Calculated properties

Compound  Symmetry  Theory  450 nm reflectance [%]  550 nm reflectance [%]  633 nm reflectance [%]  650 nm reflectance [%]
tetragonal CaAg₂Si₂  P4/nmm  DFT-r2SCAN  38  52  67  68
Ca8Mg2Au  C2/m  DFT-r2SCAN  55  67  70  70
rhombohedral La₂YPt₉  R-3m  DFT-r2SCAN  54  57  61  61
tetragonal Sr₄Ni₃Bi₈  P-4m2  r2SCAN+rVV10  43  53  59  61
Pd2RhSn  P4/mmm  DFT-r2SCAN  59  59  61  61
tetragonal Ba₂Ir₂Ga₅  P4/mmm  DFT-r2SCAN  42  39  38  37
G-phase Zr₆Ni₁₆Ge₇  -  DFT-r2SCAN  49  54  57  57
trigonal ScPt₂ZnGa₂  P-3m1  DFT-r2SCAN  46  51  54  57